Calculated properties

Ba4Cu (space group Pm-3m, no. 221) | HSE06 | K0 12 GPa
La2ScZrPt2 (space group Ibam, no. 72) | r2SCAN | K0 85 GPa
ThAl3 (space group P63/mmc, no. 194) | r2SCAN | K0 89 GPa
Nb2O5 (space group C2/m) | PBEsol (remark: doubtful: a label or description may not fit the structure that was computed) | K0 62 GPa
Fe2Ni5Ga (space group Fmmm, no. 69) | r2SCAN | K0 197 GPa
Rb2MnV2O7 (space group P42/mnm, no. 136) | r2SCAN+U | K0 37 GPa
Ni5Ge3 (space group Cmmm, no. 65) | r2SCAN | K0 181 GPa
Sr4AgAuN2 (space group Amm2, no. 38) | r2SCAN | K0 48 GPa
Y8As4PS3 (space group R-3m, no. 166) | r2SCAN | K0 88 GPa
BaScMgPt2 (space group I-4m2, no. 119) | r2SCAN | K0 73 GPa
Y4CON2 (space group I4/mmm, no. 139) | r2SCAN | K0 155 GPa
TaCoIrPt (space group Pmmm) | r2SCAN | K0 275 GPa